compound & symmetry & functional & cell volume V [Å³] & number of formula units Z & volume per atom [Å³] \\
\hline
Ge3Si5C4 & Pm & r2SCAN meta-GGA & 163.3 & 1 & 13.61 \\